Simulation summary

r2SCAN gives LaRu$_2$In$_2$B (#123) a ρλ figure of merit along the worst transport axis of 32.6 ×10⁻¹⁶ Ω m².
r2SCAN predicts that Ba2Ga3Si2 (C2/m) has a ρλ figure of merit along the worst transport axis of 52.3 ×10⁻¹⁶ Ω m².
r2SCAN predicts that Ca3Zn3Al (Cmcm) has a ρλ figure of merit along the worst transport axis of 41.1 ×10⁻¹⁶ Ω m².
r2SCAN gives La2MgFe2 (Cmmm) a ρλ figure of merit along the worst transport axis of 29.5 ×10⁻¹⁶ Ω m² and a spin polarization of the current of 22 %.
r2SCAN gives Hf$_3$AsP$_2$ (#194) a ρλ figure of merit along the worst transport axis of 17.4 ×10⁻¹⁶ Ω m².
r2SCAN gives Zr2Ni2Ge (P4/mbm) a ρλ figure of merit along the worst transport axis of 29.1 ×10⁻¹⁶ Ω m².
r2SCAN+rVV10 predicts that Y$_4$ScTe$_5$ (#87) has a ρλ figure of merit along the worst transport axis of 16.2 ×10⁻¹⁶ Ω m².
r2SCAN gives La$_5$RuAg (#15) a ρλ figure of merit along the worst transport axis of 44.4 ×10⁻¹⁶ Ω m².